Formula  Space group  Method  Result
FeInSeTe  #156  rev-vdW-DF2  unit-cell volume 203.6 Å³; number of formula units Z 2
SnSTe  #216  revTPSS  unit cell volume (Z = 16) 1371 Å³